Computed values

According to r2SCAN+rVV10, a self-trapped electron polaron in AgCd2AlTe4 in I-42m (remark: no self-trapped carrier was found) has a self-trapping energy E_ST of 0.00 eV.

At the DFT-r2SCAN level, Hf6MnSn2 in P-62m shows a bulk modulus K of 111 GPa.